Crystal & Space group & Theory & Volume of the unit cell (6 atoms) [Å³] \\
\hline
MgCl$_{2}$ & Pmma & DFT-LDA & 128.3 \\